First-principles data

[DFT (r2SCAN)] Cs3Ag2F9 (space group P-3m1): electrons per atom (filled shells, Cs 5p) = 6.0, band centre from the valence band top (filled shells, Cs 5p) = -4.81 eV, electrons per atom (filled shells, Ag 4d) = 9.0, band centre from the valence band top (filled shells, Ag 4d) = -3.33 eV, electrons per atom (filled shells, F 2p) = 5.6, band centre from the valence band top (filled shells, F 2p) = -2.01 eV